Calculated properties

Calculations on Co7Fe2 [P-31m, trigonal] with EAM (force field) yield a volume of the conventional unit cell (Z = 1) of 100.9 Å³.